Compound; Space group; System; Theory; Molecular N2 adsorption energy (DFT, r2SCAN) [eV]
CaY3Ir8; R3m; (0001) slab; r²SCAN; -0.43
VAl12; P6_3/m; (0001) slab; r²SCAN; -0.64